First-principles data

Al4NPAs2 (P-42m), +1% biaxial strain in the (001) plane by GFN1-xTB (tight binding) => softest optical mode frequency at q = 0 (negative if unstable) 77.61 1/cm
GaMn2AgSe4 (I-42m) by PET-OMat-S+D3(BJ) (machine-learned potential) (remark: not the ground state) => softest optical mode frequency at q = 0 (negative if unstable) 37.01 1/cm